Simulation summary

LiAg15Al16Se8S24 in P1 / r²SCANh / net moment per formula unit: 0.00 μB
V2Fe4AlSi in R-3m / DFT (r2SCAN) / net moment: 0.00 μB/formula unit
CaLa2Co2 in C2/c / DFT (PBE) / net moment per formula unit: 0.00 μB
MgCdS2 in Pmc2_1 / r²SCAN+rVV10 / magnetic moment: 0.00 μB per formula unit
ZrCuSiAs-type LaMnAsO / DFT (r2SCAN) / magnetic moment: 0.00 μB per formula unit
TiSb2S5 in C2/m / r²SCAN+D4 / total spin moment per formula unit: 0.00 μB
Sr4Ni3C18 in P-3m1 / r²SCAN+rVV10 (remark: the magnetic order is undecided) / magnetic moment: 0.88 μB/formula unit
BaSbTe3 in P2_12_12_1 / DFT (r2SCAN) / magnetic moment per formula unit: 0.00 μB
RbNdTa2O6 in Pm / DFT (r2SCAN) (remark: 4f moments left out) / total spin moment: 0.00 μB/formula unit
V3As2O9 in P4bm / r²SCAN+U+rVV10 (remark: the magnetic order is undecided) / net moment: 1.00 μB/formula unit
LiAg2GaF6 in Fm-3m / DFT (r2SCAN) / total magnetic moment: 0.00 μB per formula unit
AlBN2 in I-42d / hybrid DFT (HSE06) / net moment: 0.00 μB/formula unit
KEuAg2As2 in P-3m1 / DFT (PBEsol) (remark: another spin order may be lower) / net moment per formula unit: 6.29 μB
La2Y in Cmcm / DFT (r2SCAN) / magnetic moment: 0.00 μB/formula unit
Zr4C3 in C2/m / DFT (PBEsol) / magnetic moment: 0.00 μB per formula unit
V3MoO6 in R3 / DFT (PBEsol) (remark: other calculations of this phase find no net moment) / net moment: 3.08 μB/formula unit